Computed values

r²SCAN+rVV10 shifted to the HSE06 gap gives monoclinic Rb₂TcI₄Br₂ in C2/m, monoclinic a long-wavelength limit of the optical refractive index n∞ of 2.24, an ion-clamped dielectric constant of 5.01, a n(589 nm) of 2.64, a birefringence Δn at long wavelengths of 0.153, a birefringence at a wavelength of 589 nm of 0.369 and a photon energy hν at the 1 per micron onset of direct absorption of 2.29 eV.